Calculated properties

- B20 PtAl (P213, cubic): DFT (r2SCAN) cell volume V 115.9 Å³, number of formula units Z 4, volume per atom 14.49 Å³
- K2LiCuSe2 (P-4m2): DFT (r2SCAN) cell volume V 140.1 Å³, number of atoms in the cell 6, volume per atom 23.35 Å³
- Ti2Ru2Au2Al (I4/mmm, tetragonal): DFT (r2SCAN) cell volume V 212.0 Å³, number of atoms in the cell 14
- Ca3Cu2Au9 (Immm): DFT (r2SCAN) cell volume V (Z = 2) 564.2 Å³
- BaSrCd(CN)6 (P1, triclinic): DFT (r2SCAN) cell volume V 308.9 Å³, number of formula units Z 1
- pyrite-type ruthenium ditelluride: DFT (PBEsol) cell volume V 262.1 Å³, number of atoms in the cell 12
- GaAl2P3 (Immm, orthorhombic): DFT (r2SCAN) cell volume V 196.4 Å³, number of atoms in the cell 12, volume per atom 16.37 Å³
- EuHgPb (P63mc, hexagonal): DFT (r2SCAN) cell volume V (Z = 2) 174.4 Å³, volume per atom 29.07 Å³
- Cs2LiYI6 (Fm-3m, cubic): DFT (r2SCAN) cell volume V (Z = 4) 1734 Å³, volume per atom 43.34 Å³
- MgNiCuSn (F-43m): HSE03 cell volume V (Z = 4) 242.3 Å³
- Li4FeNbO6 (C2): r2SCAN+U cell volume V (Z = 2) 221.3 Å³
- SnSb3 (Pmm2, orthorhombic): PET-MAD-S 1.6 (machine-learned potential) cell volume V (Z = 1) 122.7 Å³
- OsAl2B2 (P4/mbm, tetragonal): DFT (r2SCAN) cell volume V 103.9 Å³, number of formula units Z 2
- TiTaGe2Si2 (C2): PET-MAD-S 1.6 (machine-learned potential) cell volume V (12 atoms) 179.5 Å³
- CaBr2 (P-3m1): DFT (PBE) cell volume V (3 atoms) 114.3 Å³, volume per atom 38.11 Å³
- marcasite-type ruthenium diphosphide (Pnnm, orthorhombic): DFT (PBEsol) cell volume V 85.69 Å³, number of formula units Z 2